| compound | symmetry | system | method | result |
|---|---|---|---|---|
| BaZn$_{2}$O$_{3}$ | Immm, #71 | point defect $\mathrm{Fe_{Zn}}$ | r2SCAN with HSE06 band edges | emission width at 300 K (electron capture at charge +2) 0.67 eV |
| RuZn$_{5}$ | Immm, #71 | - | DFT (r2SCAN) | nearest neighbours (Zn–Zn) 2.44 Å; nearest neighbours (Ru–Zn) 2.62 Å |
| ThSiO$_{4}$ | P2$_{1}$/c, #14 | - | DFT (r2SCAN) | bulk modulus 164 GPa |
| β1-NiZn | - | - | DFT (r2SCAN) | field gradient Vzz (Ni) 1.87 ×10²¹ V/m²; field gradient's asymmetry (Ni) 0.00; quadrupole coupling size (Ni) 7.31 MHz; highest NQR line (Ni) 3.66 MHz; field gradient Vzz (Zn) -1.31 ×10²¹ V/m²; field gradient's asymmetry (Zn) 0.00 |